formula & space group & method & result \\
\hline
Ti5Sn2As2 (titanium tin arsenide) & Cmce, No. 64 & DFT (r2SCAN) & hull distance 80 meV atom⁻¹; energy of cohesion 4.63 eV/atom; Fermi-level density of states 0.41 per eV per atom; Sommerfeld constant without mass enhancement 8.73 mJ/(mol K²); crystal density 6.37 g/cm3; formation energy with SOC -0.661 eV/atom \\
intermetallic PdPtAgZn & P4mm, No. 99 & DFT (r2SCAN) & hull distance 12 meV atom⁻¹; energy of cohesion 3.89 eV/atom; Fermi-level density of states 0.28 per eV per atom; Sommerfeld constant without mass enhancement 2.60 mJ/(mol K²); crystal density 13.09 g/cm3; formation energy with SOC -0.341 eV/atom \\
La2ZnO2 (lanthanum zinc oxide) & I4/mmm, No. 139 & DFT (r2SCAN) & hull distance 92 meV atom⁻¹; energy of cohesion 5.49 eV/atom; Fermi-level density of states 0.50 per eV per atom; Sommerfeld constant without mass enhancement 5.90 mJ/(mol K²); crystal density 5.69 g/cm3 \\
Pd14PtTe & Amm2 & DFT (r2SCAN) & hull distance 46 meV atom⁻¹; energy of cohesion 4.12 eV/atom; Fermi-level density of states 1.32 per eV per atom; Sommerfeld constant without mass enhancement 49.6 mJ/(mol K²); crystal density 12.25 g/cm3; formation energy with SOC -0.038 eV/atom \\
Pt8Al2Sb (platinum aluminum antimonide) & C2/m, No. 12 & DFT (r2SCAN) & hull distance 98 meV atom⁻¹; energy of cohesion 5.55 eV/atom; Fermi-level density of states 0.46 per eV per atom; Sommerfeld constant without mass enhancement 11.9 mJ/(mol K²); crystal density 16.67 g/cm3; formation energy with SOC -0.491 eV/atom \\
Au2GaSb (gold gallium antimonide) & R3m, No. 160 & DFT (r2SCAN) & hull distance 69 meV atom⁻¹; energy of cohesion 3.13 eV/atom; Fermi-level density of states 0.34 per eV per atom; Sommerfeld constant without mass enhancement 3.20 mJ/(mol K²); crystal density 11.39 g/cm3; formation energy with SOC -0.074 eV/atom \\
intermetallic La2Pd3Zn2 & Cmcm, No. 63 & DFT (r2SCAN) & hull distance 9 meV atom⁻¹; energy of cohesion 4.05 eV/atom; Fermi-level density of states 0.54 per eV per atom; Sommerfeld constant without mass enhancement 8.89 mJ/(mol K²); crystal density 8.22 g/cm3 \\
Sr2Ru2Ga2C (strontium ruthenium gallium carbide) & C2/m, No. 12 & DFT (r2SCAN) & hull distance 0.0 meV atom⁻¹; energy of cohesion 4.58 eV/atom; Fermi-level density of states 0.61 per eV per atom; Sommerfeld constant without mass enhancement 10.08 mJ/(mol K²); crystal density 6.04 g/cm3 \\